According to r²SCAN+U, CrNbO4 in #109 has a Cv (T = 50 K) of 9.6 J/(mol K), a Cv (T = 100 K) of 36.0 J/(mol K), a Cv (T = 200 K) of 83.4 J/(mol K), a Cv (T = 298 K) of 109.8 J/(mol K), a Cv (T = 600 K) of 137.4 J/(mol K) and a Cv (T = 1000 K) of 145.2 J/(mol K). According to r²SCAN, Nb4Ni2N in Fd-3m has a 50 K vibrational entropy of 9.8 J/(mol K), a 100 K vibrational entropy of 48.3 J/(mol K), a 200 K vibrational entropy of 126.0 J/(mol K), a 298 K vibrational entropy of 184.1 J/(mol K), a 600 K vibrational entropy of 297.5 J/(mol K) and a 1000 K vibrational entropy of 384.3 J/(mol K).